Simulation summary

[r²SCAN+rVV10] C4H9N (No. 14): volume of the unit cell (56 atoms) = 415.5 Å³
[r²SCANh] Mg15BePbSi15As24P8 (No. 1): volume of the unit cell (Z = 1) = 1449 Å³, volume per atom = 22.64 Å³
[PET-OMAD-S (machine-learned potential)] KCdSbCl6 (P312): volume of the unit cell (9 atoms) = 273.8 Å³
[r²SCAN] MnZn15 (No. 187): volume of the unit cell = 224.8 Å³, number of formula units Z = 1, volume per atom = 14.05 Å³
[PBE+D4] AlGaTeSe (No. 156): volume of the unit cell = 218.3 Å³, number of atoms in the cell = 8
[r²SCAN] Ru3Cu2Al5 (P2/m): volume of the unit cell (10 atoms) = 131.3 Å³
[GGA-PBEsol] Mg2TiCu (No. 139): volume of the unit cell = 275.5 Å³, number of formula units Z = 4
[r²SCAN] TiTaNbRu3 (P4mm): volume of the unit cell = 92.12 Å³, number of atoms in the cell = 6
[PET-OMAD-S (machine-learned potential)] TaMoN (No. 129): volume of the unit cell (6 atoms) = 72.75 Å³
[r²SCAN] Mo6RuAg (No. 200): volume of the unit cell (8 atoms) = 124.5 Å³
[GGA-PBEsol] Ta10NbPd (No. 123): volume of the unit cell (12 atoms) = 208.0 Å³
[r²SCAN] Pb2ZnWO6 (No. 225): volume of the unit cell = 511.2 Å³, number of formula units Z = 4
[GGA-PBEsol] Heusler FeCo2Ge: volume of the unit cell = 181.9 Å³, number of formula units Z = 4
[GGA-PBEsol] ScAlIn2 (No. 123): volume of the unit cell = 81.00 Å³, number of atoms in the cell = 4
[HSE] CaCuAs (P63/mmc): volume of the unit cell = 120.7 Å³, number of atoms in the cell = 6, volume per atom = 20.11 Å³
[PET-OMat-S (machine-learned potential)] La2MnFeO6 (No. 148) (remark: not the ground state): volume of the unit cell (hexagonal axes, 30 atoms) = 373.4 Å³